[r²SCAN] Y₃AgGa₃ (space group C2/m, no. 12): abs. cross section per particle volume (small sphere in water, 400–700 nm) = 22 μm²/μm³, abs. cross section per particle volume (small sphere in water, 700–1350 nm) = 6.5 μm²/μm³
[r²SCAN] ZrCoP (space group P6₃/mmc, no. 194): abs. cross section per particle volume (small sphere in water, 400–700 nm) = 17 μm²/μm³, abs. cross section per particle volume (small sphere in water, 700–1350 nm) = 6.8 μm²/μm³